When LiLuCuAl (space group F-43m) is calculated with DFT-r2SCAN, the interband onset is 0.66 eV, the sunlight absorbed by an opaque piece is 49 %, the daylight through a 10 nm film is 27 % and the mean interband ε2 from 800 to 2500 nm is 24.

When AgAuTa2S4 (space group P-3m1) is calculated with DFT-r2SCAN, the interband onset is 0.70 eV, the sunlight absorbed by an opaque piece is 61 %, the daylight through a 10 nm film is 32 %, the width of hyperbolic range is 0.00 eV and the mean interband ε2 from 800 to 2500 nm is 7.1.